| crystal | symmetry | method | result |
|---|---|---|---|
| Mg3Au2In | P4/mmm | PBEsol | conventional cell volume (6 atoms) 113.3 Å³ |
| LiCo2Mn3O8 | Cm | r²SCAN | cell volume V (Z = 2) 277.5 Å³ |
| vanadium pentoxide | Cmcm | r2SCAN+rVV10 | cell volume (28 atoms) 322.3 Å³ |
| cobalt(II) oxide | P42/mmc | PBEsol | unit cell volume 36.74 Å³; number of formula units Z 2; volume per atom 9.184 Å³ |
| LaYAgAl | P4mm | SevenNet-0 (machine-learned potential) | unit-cell volume (Z = 1) 104.3 Å³ |
| GaAl3N2P2 | P3m1 | r²SCAN | cell volume 122.6 Å³; number of formula units Z 1 |
| ZrSn3O8 | Immm | r²SCAN | cell volume 295.4 Å³; number of atoms in the cell 24 |
| Sr6PdCu | R-3 | r²SCAN | unit-cell volume (hexagonal axes, 24 atoms) 1061 Å³ |
| Ag2CdGeO4 | I-4 | r²SCAN | conventional cell volume 222.9 Å³; number of formula units Z 2 |
| InGeO2 | R-3m | r²SCAN | unit cell volume (hexagonal axes, 12 atoms) 174.6 Å³ |
| BiTeClO2(TeO3) | Cm | r2SCAN+rVV10 | unit-cell volume 323.6 Å³; number of formula units Z 2 |
| LiMg2 | P63/mmc | PET-OMat-S (machine-learned potential) | unit cell volume 129.4 Å³; number of atoms in the cell 6 |
| VMoP2 | Pmc21 | HSE06 | volume of the unit cell 108.7 Å³; number of formula units Z 2 |
| NbWTi2O8 | Pm | PBEsol | cell volume (Z = 1) 130.7 Å³; volume per atom 10.89 Å³ |
| Sc4PtNi2Al | R-3m | PET-OMAD-S (machine-learned potential) | unit cell volume (hexagonal axes) 403.2 Å³; number of atoms in the cell 24 |
| α-mercuric iodide | P42/nmc | r2SCAN+rVV10 | unit cell volume (6 atoms) 241.4 Å³; volume per atom 40.23 Å³ |
| calcium oxide | P42/mnm | r²SCAN | unit cell volume 146.5 Å³; number of formula units Z 4 |
| Y2Ni6B | Fm-3m | r²SCAN | unit cell volume 469.8 Å³; number of atoms in the cell 36 |
| Ca2YNbO6 | P21/c | r2SCANh | unit cell volume (20 atoms) 259.8 Å³; volume per atom 12.99 Å³ |
| Pb2SnSiAs4 | I-4 | BEEF-vdW | volume of the conventional unit cell 465.7 Å³; number of atoms in the cell 16 |
| (SCl2)(POCl3) | P21/m | r2SCAN+D4 | volume of the unit cell (Z = 2) 417.8 Å³; volume per atom 26.11 Å³ |
| Ru2Ni3Al3Si2 | Amm2 | PBEsol | conventional cell volume 239.0 Å³; number of atoms in the cell 20 |
| RuPtO4 | Cmmm | SevenNet-0 (machine-learned potential) | unit-cell volume (12 atoms) 133.0 Å³ |
| Ca2TlTaO6 | P4/mmm | SevenNet-0 (machine-learned potential) | unit-cell volume 142.6 Å³; number of formula units Z 1 |